DFT results

## GeHfO3 in Amm2
DFT (PBE) results
cell volume V (Z = 2): 141.3 Å³

## Cu3KS2 in R-3m, no. 166
optB88-vdW results
cell volume V (hexagonal axes, 18 atoms): 334.6 Å³
volume per atom: 18.59 Å³

## Cu2Co5Ru in P-6m2, no. 187
DFT (PBEsol) results
cell volume V: 88.86 Å³
number of formula units Z: 1

## Sn5O10P2 in P-1, no. 2
DFT (r2SCAN) results
cell volume V: 595.7 Å³
number of formula units Z: 2
volume per atom: 17.52 Å³